Simulation summary

[HSE06+SOC] InₓGa₁₋ₓN (x = 0.375)/InₓGa₁₋ₓN (x = 0.125) heterojunction, strained to In₀.₃₇₅Ga₀.₆₂₅N (101̄0) (remark: this method failed a lab check: barrier for holes): band offset VBM(In₀.₃₇₅Ga₀.₆₂₅N) − VBM(In₀.₁₂₅Ga₀.₈₇₅N) = -0.0221 eV
[a dielectric-dependent hybrid+SOC] YAlO3/Sr0.5Ca0.5Ti0.25Ge0.75O3 on YAlO3(001): band offset VBM(YAlO₃) − VBM(Sr₀.₅Ca₀.₅Ti₀.₂₅Ge₀.₇₅O₃) = -0.032 eV, calculated energy gap of YAlO₃ = 8.063 eV, calculated energy gap of Sr₀.₅Ca₀.₅Ti₀.₂₅Ge₀.₇₅O₃ = 5.246 eV
[a dielectric-dependent hybrid+SOC] β-(AlₓGa₁₋ₓ)₂O₃ (x = 0.25)/β-Al₀.₅In₀.₂₅Ga₁.₂₅O₃ heterojunction, strained to β-Al₀.₅In₀.₂₅Ga₁.₂₅O₃ (2̄01) (remark: this method failed a lab check: barrier for holes): band offset VBM(β-Al₀.₅Ga₁.₅O₃) − VBM(β-Al₀.₅In₀.₂₅Ga₁.₂₅O₃) = -0.147 eV
[a dielectric-dependent hybrid+SOC] LaAlₓY₁₋ₓO₃ (x = 0.75)/PbTiO₃ heterojunction, strained to SrTiO₃ (001): band offset VBM(LaAl₀.₇₅Y₀.₂₅O₃) − VBM(PbTiO₃) = -1.117 eV, calculated energy gap of LaAl₀.₇₅Y₀.₂₅O₃ = 6.404 eV, calculated energy gap of PbTiO₃ = 2.410 eV
[a dielectric-dependent hybrid+SOC] β-Al1.25Ga0.75O3/β-Ga2O3 on β-Al0.75Ga1.25O3(010) (remark: this method failed a lab check: barrier for holes): band offset VBM(β-Al₁.₂₅Ga₀.₇₅O₃) − VBM(β-Ga₂O₃) = -0.067 eV
[a dielectric-dependent hybrid+SOC] β-Al0.75Ga1.25O3/β-AlIn0.25Ga0.75O3 on β-Al0.75Ga1.25O3(001) (remark: this method failed a lab check: barrier for holes): band offset VBM(β-Al₀.₇₅Ga₁.₂₅O₃) − VBM(β-AlIn₀.₂₅Ga₀.₇₅O₃) = 0.0526 eV
[HSE06+SOC] AlₓGa₁₋ₓN (x = 0.125)/GaN heterojunction, strained to GaN (0001) (remark: this method failed a lab check: barrier for holes): band offset VBM(Al₀.₁₂₅Ga₀.₈₇₅N) − VBM(GaN) = -0.116 eV
[HSE06+SOC] In₀.₄₃₇₅Al₀.₄₃₇₅Ga₀.₁₂₅P/GaAs heterojunction, strained to AlP₀.₇₅Sb₀.₂₅ (110): band offset VBM(In₀.₄₃₇₅Al₀.₄₃₇₅Ga₀.₁₂₅P) − VBM(GaAs) = -0.731 eV, calculated energy gap of In₀.₄₃₇₅Al₀.₄₃₇₅Ga₀.₁₂₅P = 2.179 eV, calculated energy gap of GaAs = 1.324 eV
[HSE06+SOC] GaAs/In0.1875Al0.8125As0.5P0.5 on GaAs(001): band offset VBM(GaAs) − VBM(In₀.₁₈₇₅Al₀.₈₁₂₅As₀.₅P₀.₅) = 0.685 eV, calculated energy gap of GaAs = 1.304 eV, calculated energy gap of In₀.₁₈₇₅Al₀.₈₁₂₅As₀.₅P₀.₅ = 2.020 eV
[HSE06+SOC] Ge/Cd₀.₃₇₅Mg₀.₆₂₅S₀.₈₇₅Se₀.₁₂₅ heterojunction, strained to Ge (110): band offset VBM(Ge) − VBM(Cd₀.₃₇₅Mg₀.₆₂₅S₀.₈₇₅Se₀.₁₂₅) = 2.359 eV, calculated energy gap of Ge = 0.716 eV, calculated energy gap of Cd₀.₃₇₅Mg₀.₆₂₅S₀.₈₇₅Se₀.₁₂₅ = 3.139 eV
[a dielectric-dependent hybrid+SOC] BaZrₓTi₁₋ₓO₃ (x = 0.75)/YScO₃ heterojunction, strained to PrScO₃ (001): band offset VBM(BaZr₀.₇₅Ti₀.₂₅O₃) − VBM(YScO₃) = -0.155 eV, calculated energy gap of BaZr₀.₇₅Ti₀.₂₅O₃ = 4.411 eV, calculated energy gap of YScO₃ = 6.354 eV
[a dielectric-dependent hybrid+SOC] Ba₀.₅Pb₀.₅Zr₀.₅Ge₀.₅O₃/K₀.₅Na₀.₅Ta₀.₂₅Nb₀.₇₅O₃ heterojunction, strained to CaZrO₃ (001): band offset VBM(Ba₀.₅Pb₀.₅Zr₀.₅Ge₀.₅O₃) − VBM(K₀.₅Na₀.₅Ta₀.₂₅Nb₀.₇₅O₃) = 0.414 eV, calculated energy gap of Ba₀.₅Pb₀.₅Zr₀.₅Ge₀.₅O₃ = 4.409 eV, calculated energy gap of K₀.₅Na₀.₅Ta₀.₂₅Nb₀.₇₅O₃ = 3.048 eV